- NaCrTiO4 (Pmc21): DFT-r2SCAN volume of the conventional unit cell 283.9 Å³, number of atoms in the cell 28